Computed values

r2SCAN+rVV10 run on Rb2In2Sb3 (P21/c) finished: calculated lowest direct energy gap with spin–orbit effects = 1.12 eV
r2SCAN run on Ru₂TaHf₃ (P4/mmm) finished: (ρλ)_max (worst transport axis) = 20.4 ×10⁻¹⁶ Ω m²
r2SCAN run on La5Pt2In (I4/mcm) finished: V/N = 30.1 Å³ per atom
r2SCAN+rVV10 run on Sn₂MgK₂S₆ (C2/m), T/K = 600 finished: median mean free path Λ of thermal energy carriers = 9.5 nm, median group velocity of heat-carrying phonons = 2.7 km s⁻¹, thermal-conductivity-weighted median phonon lifetime = 3.3 ps
r2SCAN+rVV10 run on hexagonal LaBr3 (P63/m), at 300 K finished: grain-interior phonon thermal conductivity parallel to a at 100 nm grain size = 1.1 W/m-K, single-grain lattice thermal conductivity κl (b axis, 100 nm grain) = 1.1 W/m-K, phonon thermal conductivity in the c direction inside one 100 nm grain = 2.2 W/m-K
r2SCAN+D3(BJ)-ATM run on lithium hexafluorotantalate (Fm-3m) finished: lowest zone-center optical phonon frequency (negative if imaginary) = -40.59 1/cm, direction-averaged optical dielectric constant = 1.997, static refractive index n(0) averaged over directions = 1.413, refractive index difference ne − no = 0.000
r2SCAN run on TlIr₈W (Cmmm) finished: mean surface energy of the equilibrium morphology = 1.13 J m⁻², surface area fraction of the dominant form on the equilibrium crystal shape = 67 %, flatness of the equilibrium crystal habit = 4.5, degree of elongation of the equilibrium particle shape = 1, ECS sphericity = 0.65, energy of formation of a 5 nm nanocrystal = 0.164 eV/atom
r2SCAN run on In₂Pd₄YLa (P-6m2) finished: (ρλ)_max (worst transport axis) = 23.3 ×10⁻¹⁶ Ω m²
r2SCAN run on AgVAsO6 (C2/c), at 300 K finished: cubic anharmonic force as a percentage of the harmonic force at classical thermal displacements = 14, four-phonon scattering as a percentage of all scattering of heat-carrying phonons = 8, percent of lattice heat conduction due to interband phonon tunneling = 6
r2SCAN run on Al₄Zn₄Ag₃ (P-1) finished: real part of the relative permittivity at 633 nm = -28, Im(ε) at 633 nm = 18
r2SCAN run on Y9Mg4Ir (P63/mmc) finished: N(EF) = 0.75 per eV per atom
PBEsol run on ordered ZnS₀.₂Se₀.₈ (R3m) finished: V/N = 21.7 Å³ per atom
r2SCAN run on ScMg₂CBi (P4/mmm) (remark: metallic, and in good metals electrons carry most of the heat) finished: Pugh ratio (K/G) = 1.23, longitudinal acoustic velocity = 5.53 km s⁻¹, shear-wave speed cs = 3.46 km s⁻¹, average acoustic velocity = 3.81 km s⁻¹, Debye temp. = 430 K, lower limit of lattice thermal conductivity = 1.0 W/m-K
WC run on CuPt₇ (Fm-3m) finished: average DOS within approximately ±0.2 eV of the Fermi level = 1.230 states/eV per atom
r2SCAN+rVV10 run on Fm-3m MgO(100)/Im-3m Ta(100) (remark: an idealized interface; this method failed its lab check) finished: relaxed-ion inverse interface capacitance = -2.2 m²/F, interface contribution to EOT (relaxed ions) = -0.8 angstrom
r2SCAN run on AlTl₂NaF₆ (R-3m) finished: ΔE_hull = 20 meV/atom, cohesive energy = 4.38 eV/atom, volumetric mass density = 6.38 g/cm3, E_form (SOC) = -2.926 eV/atom
r2SCAN + spin-orbit coupling run on MgSr₂Sb₂ (Cmc2₁) finished: valence-band spin splitting = 50 meV, spin splitting ΔCB = 0.00 meV, spin-splitting parameter α of the conduction band = 0.11 eV Å
r2SCAN run on IrCuAl2 (Cmme), Pb substituting for Ir, 1 in 8 finished: lattice parameter a = 5.241 angstrom, b-axis length = 7.914 angstrom, c lattice constant = 5.349 angstrom, average distance from the dopant site to its 14 nearest neighbors = 2.929 angstrom, change in average atomic volume = 4.313 %
the study of a defect (r2SCAN+rVV10, against HSE06's band edges) run on SnIn₂ZnAs₄ (I-42m), interstitial fluorine finished: formation energy of the defect with the Fermi level at mid-gap, under growth conditions that favour it = 1.02 eV, ΔEf of the interstitial (EF at mid-gap, μ of the pure element) = -2.53 eV
r2SCAN run on Ru₄Sc₁₁ (Fm-3m) finished: volumetric mass density = 5.03 g/cm3, E_compound − E_competing phases = -6 meV/atom, cohesive energy = 5.04 eV/atom, electronic density of states at the Fermi level N(EF) = 0.45 per eV per atom
HSE06 run on TiMnBa₂O₆ (R-3m) finished: calculated Eg (direct) = 3.05 eV
r2SCAN+U shifted to the HSE06 gap run on MnSr₂AsO₆ (I4/m) finished: calculated onset energy in excess of the band gap Eg = 0.78 eV, optical absorption edge at 10 μm⁻¹ (direct transitions only) = 2.59 eV, linear absorption coefficient (direct transitions, 589 nm) = 0.00 per μm, ideal solar conversion efficiency of a 0.5 micron thick PV cell without phonon-assisted absorption = 7.2 %
r2SCAN with HSE06 band edges run on SrSi₇N₁₀ (Pc), carbon incorporated on the nitrogen sublattice, Wyck. 2a, frac. coords. 0.63 0.13 0.3 finished: transition level ε(0/-) measured from the VBM = 1.78 eV, transition level ε(0/-) measured down from the CBM = 3.55 eV
r2SCAN run on Zn₂Rh₄NiGe (P4/mmm) finished: V/N = 13.1 Å³ per atom